DFT results

Task: estimate the r²SCAN+U result for the K2Co(HPO3)2·2H2O (001) surface (C2/m) (terminated by H over O).
Answer: magnetization integrated within the sphere around each topmost Co atom 2.64 Bohr magnetons

Q: What does r2SCAN give for the MnTe2 (010) surface (Pnnm) (terminated by Te over Mn)?
A: The magnetization integrated within the sphere around each topmost Mn atom is 4.34 Bohr magnetons.

Q: What does r2SCAN give for the La3MnGaS7 (10-10) surface (P63) (terminated by S over S and La)?
A: The magnetization integrated within the sphere around each topmost Mn atom is 4.20 Bohr magnetons.

Q: What does r²SCAN+U give for the CaV2O4 (001) surface (P21/c) (terminated by Ca over O)?
A: The magnetization integrated within the sphere around each topmost V atom is 1.46 Bohr magnetons.

Task: estimate the r²SCAN+U result for the CaNiH3BP2O10 (10-1) surface (C2/c) (terminated by O (out of 3 O) over PO, H, 2 O (out of 3 O) and O).
Answer: magnetization integrated within the sphere around each topmost Ni atom 1.69 Bohr magnetons

Q: What does r²SCAN+U give for the O3-KCrO2 (10-11) surface (terminated by a half layer of K over O) (remark: The ionisation energy lies outside the usual range, so it may be wrong)?
A: The magnetization integrated within the sphere around each topmost Cr atom is 2.36 Bohr magnetons.

Q: What does r²SCAN+rVV10 give for the EuUI6 (110) surface (C2/c) (terminated by I over Eu)?
A: The magnetization integrated within the sphere around each topmost Eu atom is 6.79 Bohr magnetons and the magnetization integrated within the sphere around each topmost U atom is 2.37 Bohr magnetons.

Q: What does r²SCAN+U give for the (101) surface of K2NiO2 (I4/mmm) (ending in K over O)?
A: The magnetization integrated within the sphere around each topmost Ni atom is 1.37 Bohr magnetons.